Calculated properties

Formula & Space group & Theory & Mean E$_{vac}$ for a set of vacancies [eV] \\
\hline
cubic FeGe & - & r²SCAN & 0.69 \\
Ca$_2$Pt$_6$Ge & C2/m, No. 12 & r²SCAN & 1.44 \\